DFT results

PET-OMAD-S (machine-learned potential) gives intermetallic Li5Cu [P4/mmm, No. 123] a lowest zone-centre optic mode frequency (negative when imaginary) of 80.22 cm⁻¹.
r2SCAN+rVV10 gives amorphous Si0.43Y0.26Zr0.24B0.07O1.835 (remark: a learned potential made the glass; this method failed its lab check; its conductivities tend to be low) a thermal conductivity at 300 K from Allen-Feldman theory of 0.764 W m⁻¹ K⁻¹ and a thermal diffusivity at 300 K of 0.356 mm²/s.
r2SCAN+rVV10 with HSE06 band edges predicts that the Cu3NbS4 (100)/tetragonal BaTiO3 (100) heterojunction has a valence band offset (Cu3NbS4 relative to BaTiO3) of 1.08 eV and a conduction band offset (Cu3NbS4 relative to BaTiO3) of 0.373 eV.
r2SCAN+rVV10 gives thallium calcium oxide (Tl2CaO2) [R-3m, No. 166] (at a temperature of 300 K) a κ_ph of 4.0 W m⁻¹ K⁻¹, a k_L (no isotope scattering) of 4.0 W m⁻¹ K⁻¹, a κ_L at 100 nm grain size of 3.3 W m⁻¹ K⁻¹, a phononic thermal diffusivity of 2.0 mm²/s, a C_V/V of 1.99 MJ/(m³ K) and a heat-capacity-weighted anharmonic linewidth-to-frequency ratio in percent of 3.2.
r²SCAN predicts that potassium vanadium chloride (KVCl6) [R-3, No. 148] (at the lattice parameters of RbVCl6) has a calculated direct gap E_g,dir of 1.155 eV.
r²SCAN gives In3Se2S2 [C2/m] (-3% biaxial strain in the (001) plane) a lowest zone-centre optic mode frequency (negative when imaginary) of 61.90 cm⁻¹.
r2SCAN+rVV10 predicts that C16H20N4O4 [P-1, No. 2] has an electron effective mass along [100] of 2.1 m_0 and an electron effective mass in a direction tilted 19 degrees from the perpendicular to the ab plane of 37 m_0.
r2SCAN + SOC predicts that HgMn(SeCN)4 [I-4, No. 82] has a magneto-crystalline anisotropy energy density K_MCA of 0.012 MJ/m³ and a magnetic anisotropy ΔE of 0.024 meV per magnetic atom.
r2SCAN+rVV10 gives potassium sodium mercury telluride (KNaHgTe) [F-43m, No. 216] a volume per atom of 30.7 Å³ per atom.
r2SCAN+rVV10 gives RbAgNb4P2S20 [P1] a volume per atom of 22.8 Å³ per atom.
r2SCAN+U predicts that zinc manganese fluoride (ZnMn4F10) [R-3m, No. 166] has a ΔH_f of -2.83 eV atom⁻¹.
r²SCAN predicts that Pd5AlSi [P4/mmm] has a plasma frequency ω_p of 5.2 eV, a ⟨v_F²⟩^(1/2) of 0.78 ×10⁶ m/s, a ħω_ln of 11 meV, a ħω̄_2 of 18 meV, a λ⟨ω²⟩ of 87 meV² and a λ-weighted median phonon energy of 10 meV.
r2SCAN + SOC gives Sb2O2S [P21/m, No. 11] a spin splitting of the valence band of 0.00 meV, a valence-band linear Rashba/Dresselhaus spin-splitting coefficient of 0.00 eV Å, a conduction-band spin splitting Δ_c of 0.00 meV and a conduction-band spin-splitting constant α of 0.00 eV Å.
r²SCAN predicts that intermetallic Pd3Cd2In [Cmmm, No. 65] has an interband contribution to ε_2 at 3 eV of 6.2 and an interband contribution to ε_2 at 5 eV of 6.0.
r²SCAN gives disilicon dinitride oxide (Si2ON2) [Cmc21, No. 36] a frequency of the most intense IR-active phonon of 926 cm⁻¹, an infrared intensity I_IR of the strongest IR-active phonon of 1594 km/mol, a sum of infrared (IR) band intensities of 5744 km/mol and a highest LO frequency of the IR-active modes of 1228 cm⁻¹.
r²SCAN predicts that Ca6Al7O16F [I-42d, No. 122] has a V_zz at the F nucleus of 2.61 ×10²¹ V/m² and a η_Q(F) of 0.00.